DFT results

Q: What does PET-MAD-S 1.6 (machine-learned potential) give for InAl3Sb2As2 (space group P3m1)?
A: The elastic stiffness c44 is 24.89 GPa, the Poisson's ratio (Voigt–Reuss–Hill average) is 0.282, the estimated Vickers hardness (empirical correlation) is 4.407 GPa, the polycrystalline longitudinal sound velocity is 4.635 km/s, the transverse wave speed c_T in a polycrystalline solid is 2.555 km/s and the Θ_D (elastic) is 281.4 K.

Q: What does DFT-r2SCAN give for BaHf2N3 (space group Immm)?
A: The resistivity × MFP, worst axis is 33.1 ×10⁻¹⁶ Ω m².